Q: What does GGA-PBEsol give for orthorhombic PbGe₄Se₅ (space group Immm)?
A: The cell volume V (Z = 2) is 459.5 Å³ and the volume per atom is 22.97 Å³.

Q: What does LDA give for CaZn2GeSi (space group I-4m2)?
A: The cell volume V is 177.8 Å³ and the number of atoms in the cell is 10.

Q: What does r²SCAN give for rhombohedral Pb₂AgNaF₆ (space group R3)?
A: The cell volume V (hexagonal axes) is 478.8 Å³ and the number of formula units Z is 3.

Q: What does r²SCAN give for Ga2Al2SbPAs2 (space group Aem2)?
A: The cell volume V is 756.1 Å³ and the number of atoms in the cell is 32.

Task: estimate the PET-MAD-S 1.6 (machine-learned potential) result for Ru2IrZn6Pd3 (space group Cmmm).
Answer: cell volume V 327.7 Å³ and number of formula units Z 2

Q: What does LDA give for ZnCd2F2Br4 (space group Immm)?
A: The cell volume V is 471.9 Å³, the number of atoms in the cell is 18 and the volume per atom is 26.22 Å³.

Task: estimate the MACE-MPA-0 (machine-learned potential) result for monoclinic SnHgTl₂S₄ (space group C2).
Answer: cell volume V 462.3 Å³ and number of atoms in the cell 16

Q: What does r²SCAN give for galena (lead sulfide) (space group Fm3̄m)?
A: The cell volume V is 211.4 Å³ and the number of formula units Z is 4.

Q: What does r²SCAN give for tetragonal HfSe (space group I4₁md)?
A: The cell volume V (8 atoms) is 154.8 Å³.

Q: What does MACE-MPA-0+D3(BJ) (machine-learned potential) give for triclinic Zn₂Ag₃CuSi₂S₈ (space group P1)?
A: The cell volume V is 317.9 Å³ and the number of formula units Z is 1.

Q: What does PET-OMAD-S (machine-learned potential) give for rhombohedral AlLaH₆ (space group R3̄m)?
A: The cell volume V (hexagonal axes) is 228.2 Å³ and the number of atoms in the cell is 24.

Q: What does r²SCAN give for CuIr2O5 (space group Pmma)?
A: The cell volume V is 524.6 Å³ and the number of formula units Z is 6.

Task: estimate the HSE06 result for Zn5OSe4 (space group I-4m2).
Answer: cell volume V 406.7 Å³ and number of formula units Z 2

Q: What does r²SCAN give for EuAg15BeAl7B8O32 (space group P1)?
A: The cell volume V (Z = 1) is 691.2 Å³ and the volume per atom is 10.80 Å³.

Q: What does HSE06+D3 give for triclinic RhAg₂SiSe₅ (space group P1̄)?
A: The cell volume V (36 atoms) is 757.8 Å³.

Task: estimate the r²SCAN result for Y4Co3Ga16 (space group P4/mmm).
Answer: cell volume V (23 atoms) 393.8 Å³ and volume per atom 17.12 Å³

Q: What does r²SCAN+D4 give for trigonal Bi₂Ge₂TeSe₂S₂ (space group P3̄m1)?
A: The cell volume V is 233.8 Å³ and the number of formula units Z is 1.

Task: estimate the HSE06 result for gurimite (barium orthovanadate).
Answer: cell volume V (hexagonal axes, 39 atoms) 620.5 Å³

Q: What does MACE-MPA-0 (machine-learned potential) give for monoclinic Ni₂CoSe₄ (space group C2/m)?
A: The cell volume V (Z = 2) is 232.8 Å³.

Task: estimate the GGA-PBEsol result for monoclinic Ti₃Hf₄N₇ (space group C2/m).
Answer: cell volume V (28 atoms) 296.1 Å³

Task: estimate the PET-MAD-S 1.6+D3(BJ) (machine-learned potential) result for rhombohedral LiAsCl₆ (space group R3̄).
Answer: cell volume V (hexagonal axes) 520.3 Å³ and number of atoms in the cell 24

Q: What does LDA give for Sn3Ge8Pb (space group P3m1)?
A: The cell volume V is 308.7 Å³, the number of formula units Z is 1 and the volume per atom is 25.73 Å³.

Q: What does PET-OMat-S (machine-learned potential) give for CuPN2 (space group I-42d)?
A: The cell volume V (Z = 4) is 156.2 Å³.

Task: estimate the SevenNet-0 (machine-learned potential) result for o-triiron boride.
Answer: cell volume V (16 atoms) 157.2 Å³